compound, symmetry, case, theory, remark, result
HgTiMoO6, P3, -, r²SCAN shifted to the HSE06 gap, -, static index of refraction (electronic only) 2.38; ion-clamped dielectric constant 5.68; real part of the complex refractive index at 589 nm 2.51; optical anisotropy Δn in the long-wavelength limit 0.212; optical birefringence at 589 nm 0.231; Vd 15
BeMg5S3Se3, "P3m1, No. 156", -, MS1, doubtful: it includes the strain energy of another functional's geometry, E_f -1.35 eV per atom
Au2SbS2, C2/m, electrons, HSE06+SOC, -, Seebeck coefficient at 600 K and a carrier concentration of 1e+18 cm⁻³ -548 μV K⁻¹; Seebeck coefficient at 600 K and a carrier concentration of 1e+19 cm⁻³ -349 μV K⁻¹; Seebeck coefficient at 600 K and a carrier concentration of 1e+20 cm⁻³ -155 μV K⁻¹
AlGaN (12.5% Al)/AlN heterostructure on AlN(0001), -, -, HSE06+SOC, this method failed a lab check: barrier for holes, valence band offset Ev(Al0.125Ga0.875N) − Ev(AlN) 0.778 eV
TiSi/Ge (100) Schottky junction, -, -, r2SCAN, -, specific interfacial energy 1.02 J m-2
indium gallium tungsten oxide InGaWO6, "P-31c, No. 163", -, r2SCAN, -, frequency of the most intense IR-active phonon 258 cm⁻¹; intensity of the strongest infrared line 2809 km/mol; total infrared intensity 10279 km/mol; highest longitudinal-optic (LO) polar mode frequency 761 cm⁻¹
La-Zn-Bi compound LaZnBi2, "I4/mmm, No. 139", -, r²SCAN+rVV10, -, wavelength of the dip in reflectivity 650 nm; reflectance at the local minimum of the reflection spectrum 54 %
Sr5C4S, "Cm, No. 8", -, r²SCAN+rVV10, -, energy of exfoliation 60.5 meV/Å^2; E_exf 151 meV/atom; N(EF) of the monolayer 0.49 per eV per atom; electrostatic potential step across the monolayer 0.02 eV; monolayer thickness between outermost atomic centers 8.55 angstrom
mercury zinc telluride HgZnTe2, "I-42d, No. 122", mobile electrons, r²SCAN+SOC, "The undoped crystal's own electrons and holes change the coefficient by 10 μV/K or more up to 10¹⁸ per cm³ at 900 K, and the second set's often at heavier doping and lower temperature too. Those values hang on the gap, and on giving electrons and holes the same relaxation time. r2SCAN usually makes a gap too narrow. HSE06 gives these bands a gap of 0.79 eV", maximum PF/τ at 900 K with a Seebeck coefficient of at least 100 μV/K in magnitude 4.2 ×10¹⁰ W/(m K² s)
SrFeCl4, I4122, -, r²SCAN+U+rVV10, -, V/N 29.0 Å3/atom
CdZn2Te3, Cc, -, GW (G₀W₀@r²SCAN), -, calculated smallest valence-to-conduction band separation at the same k-point 2.22 eV; quasiparticle weight at the valence band maximum 0.78; quasiparticle weight at the conduction band minimum 0.80; calculated E_gap with SO coupling 1.96 eV; calculated direct band gap with SOC 1.96 eV
Cu-Zn-Ga compound CuZn2Ga, "Cmcm, No. 63", -, r2SCAN, -, width of the hyperbolic region 0.00 eV; avg. Im ε_inter for λ from 800 to 2500 nm 31